Simulation summary

Q: What does r²SCAN+D4 give for SiS2 (silicon disulfide) (space group P21/c, No. 14)?
A: The cell volume V is 277.0 Å³ and the number of atoms in the cell is 12.

Q: What does r2SCAN give for GeRh2Ti (space group I4/mmm, No. 139)?
A: The conventional cell volume is 112.6 Å³ and the number of formula units Z is 2.

Task: estimate the SevenNet-l3i5 (machine-learned potential) result for NiRu (space group R-3m, No. 166).
Answer: volume of the conventional unit cell (hexagonal axes) 76.03 Å³ and number of formula units Z 3

Task: estimate the r2SCAN result for Rh5Ta3 (space group Cmmm, No. 65).
Answer: cell volume V (Z = 2) 243.2 Å³